Calculations on Na2Hg3PbBi4 (space group P4/mmm) with r²SCAN+rVV10 yield a volume of the conventional unit cell (10 atoms) of 276.6 Å³.
With PET-OMAD-S (machine-learned potential), we obtain for LaYGa<sub>2</sub>In<sub>2</sub> (space group P-3m1, #164) a unit cell volume (Z = 1) of 144.0 Å³.
With r2SCAN, we obtain for FeTa<sub>2</sub>O<sub>6</sub> (iron(II) tantalate) (space group C2/m, #12) a unit cell volume (Z = 2) of 221.8 Å³.
Calculations on ordered Mg<sub>0.5</sub>Hg<sub>0.5</sub>Te (space group I-42d, #122) with HSE06+D3 yield a cell volume V of 525.3 Å³ and a number of atoms in the cell of 16.
With HISS, we obtain for Cs2MnF4 (space group I4/mmm) (remark: not the ground state) a cell volume (Z = 2) of 277.7 Å³ and a volume per atom of 19.83 Å³.
Calculations on K<sub>4</sub>Ag<sub>3</sub>AuZr<sub>2</sub>S<sub>8</sub> (space group C2, #5) with PBEsol yield a unit cell volume of 910.0 Å³, a number of atoms in the cell of 36 and a volume per atom of 25.28 Å³.
With HSE06, we obtain for Ge<sub>3</sub>Si<sub>2</sub>C<sub>3</sub> (space group Fmm2, #42) a conventional cell volume (32 atoms) of 425.6 Å³.
With SevenNet-0 (machine-learned potential), we obtain for Ca<sub>2</sub>F<sub>3</sub>Cl (space group R3m, #160) a volume of the unit cell (hexagonal axes, Z = 3) of 310.8 Å³.